formula  space group  method  remark  M$_{tot}$ per f.u. [Bohr magnetons]
NbTiO$_4$  P-42$_1$m  DFT (r2SCAN)  another spin order may be lower  1.00
Cs3PaU2As6  C2/m  r2SCAN+rVV10  -  0.00